We ran r2SCAN+rVV10 on Pd(111)/Sb$_{2}$Te$_{3}$ monolayer and found that its W$_{ad}$ (unrelaxed) is 1.852 J/m2, its interface distance d is 2.201 Å, its contact work function is 5.289 eV and its shift of the vacuum level caused by the 2D overlayer is -0.678 eV.
When monolayer WSSe (Se side down) on Ti2CCl2 is calculated with r2SCAN+rVV10, the W$_{ad}$ (unrelaxed) is 0.305 J/m2, the interface distance d is 3.29 Å, the contact work function is 4.62 eV and the shift of the vacuum level caused by the 2D overlayer is 0.826 eV.
We ran r2SCAN+rVV10 on HfN(100)/MoSSe monolayer (Se side down) and found that its W$_{ad}$ (unrelaxed) is 1.176 J/m2, its interface distance d is 2.928 Å, its contact work function is 2.241 eV and its shift of the vacuum level caused by the 2D overlayer is 2.515 eV.
We ran r2SCAN+rVV10 on monolayer HfS2 on TaS2 and found that its W$_{ad}$ (unrelaxed) is 0.254 J/m2, its interface distance d is 3.296 Å, its contact work function is 6.135 eV and its shift of the vacuum level caused by the 2D overlayer is -0.069 eV.
When RuO$_{2}$(110)/MoTe$_{2}$ monolayer is calculated with r2SCAN+rVV10, the W$_{ad}$ (unrelaxed) is 0.523 J/m2, the interface distance d is 2.334 Å, the contact work function is 5.468 eV and the shift of the vacuum level caused by the 2D overlayer is -0.729 eV.
We ran r2SCAN+rVV10 on monolayer GaS on Ga(010) and found that its W$_{ad}$ (unrelaxed) is 0.222 J/m2, its interface distance d is 3.643 Å and its contact work function is 4.854 eV.
When Nb$_{2}$CS$_{2}$/α-In$_{2}$Se$_{3}$ monolayer (tetrahedral In down) is calculated with r2SCAN+rVV10, the W$_{ad}$ (unrelaxed) is 0.263 J/m2, the interface distance d is 3.327 Å, the contact work function is 5.903 eV and the shift of the vacuum level caused by the 2D overlayer is 0.743 eV.
We ran r2SCAN+rVV10 on Ta(111)/MoSSe monolayer (Se side down) (remark: the sheet didn't stay whole) and found that its W$_{ad}$ (unrelaxed) is 1.97 J/m2, its interface distance d is 2.12 Å, its contact work function is 3.91 eV and its shift of the vacuum level caused by the 2D overlayer is 1.26 eV.
When Ir(111)/antimonene monolayer is calculated with r2SCAN+rVV10, the W$_{ad}$ (unrelaxed) is 1.881 J/m2, the interface distance d is 2.386 Å, the contact work function is 5.622 eV and the shift of the vacuum level caused by the 2D overlayer is -1.095 eV.
We ran r2SCAN+rVV10 on Pd(100)/h-BN monolayer and found that its W$_{ad}$ (unrelaxed) is 0.626 J/m2, its interface distance d is 2.745 Å, its contact work function is 5.170 eV and its shift of the vacuum level caused by the 2D overlayer is -1.143 eV.
When Sc(0001)/WSi$_{2}$N$_{4}$ monolayer is calculated with r2SCAN+rVV10, the W$_{ad}$ (unrelaxed) is 0.588 J/m2, the interface distance d is 2.33 Å, the contact work function is 3.61 eV and the shift of the vacuum level caused by the 2D overlayer is -0.747 eV.
When PdBi$_{2}$/GaSe monolayer is calculated with r2SCAN+rVV10, the W$_{ad}$ (unrelaxed) is 0.270 J/m2, the interface distance d is 3.643 Å, the contact work function is 3.803 eV and the shift of the vacuum level caused by the 2D overlayer is 0.048 eV.
When monolayer α-In2Se3 (tetrahedral In down) on Al(100) is calculated with r2SCAN+rVV10, the W$_{ad}$ (unrelaxed) is 0.287 J/m2, the interface distance d is 3.413 Å, the contact work function is 4.362 eV and the shift of the vacuum level caused by the 2D overlayer is 1.307 eV.
When Ag(110)/MoTe$_{2}$ monolayer is calculated with r2SCAN+rVV10, the W$_{ad}$ (unrelaxed) is 0.788 J/m2, the interface distance d is 2.654 Å and the contact work function is 4.127 eV.
We ran r2SCAN+rVV10 on TaC(100)/MoSe$_{2}$ monolayer and found that its W$_{ad}$ (unrelaxed) is 0.652 J/m2, its interface distance d is 3.07 Å, its contact work function is 3.65 eV and its shift of the vacuum level caused by the 2D overlayer is 0.482 eV.
When Ga(010)/SnS monolayer is calculated with r2SCAN+rVV10 (remark: the sheet didn't stay whole), the W$_{ad}$ (unrelaxed) is 0.966 J/m2, the interface distance d is 2.64 Å, the contact work function is 4.86 eV and the shift of the vacuum level caused by the 2D overlayer is -0.792 eV.
We ran r2SCAN+rVV10 on TaN(100)/GaS monolayer (remark: the sheet didn't stay whole) and found that its W$_{ad}$ (unrelaxed) is 2.03 J/m2, its interface distance d is 2.55 Å, its contact work function is 3.10 eV and its shift of the vacuum level caused by the 2D overlayer is 1.18 eV.